Simulation summary

compound  symmetry  method  formation enthalpy [eV/atom]
orthorhombic VCrGaN  #51  r2SCAN  -0.7